Computed values

A Se dopant on an O site (Se(O)) in amorphous Al2HfO5 (mean over defect sites, Fermi level at the valence band maximum, relative to trigonal Se and gas-phase O2 molecules) was studied in DFT (r2SCAN) (remark: the same calculation in HSE06 failed its lab check; a learned potential made the glass), where its formation energy E^f[X^q] at q = +2 equals 2.44 eV, its formation energy E^f[X^q] at q = +1 equals 3.92 eV, its formation energy E^f[X^q] at q = 0 equals 5.26 eV and its formation energy E^f[X^q] at q = -1 equals 9.41 eV. A H dopant on an O site (H(O)) in amorphous Al2O3 (averaged over sites, EF = E_VBM, relative to H2 and O2 molecules) was studied in hybrid DFT (HSE06) (remark: this method failed its lab check; a learned potential made the glass), where its formation energy E^f[X^q] at q = +1 equals 1.54 eV, its formation energy E^f[X^q] at q = 0 equals 6.81 eV and its formation energy E^f[X^q] at q = -1 equals 11.19 eV.